Au1 Bi3 Ni1 [P21/m] (under +2.25% shear between [010] and [001]) was studied in MACE-MPA-0 (machine-learned potential) (remark: without LO-TO splitting), where its top zone-centre optical mode equals 174 cm⁻¹.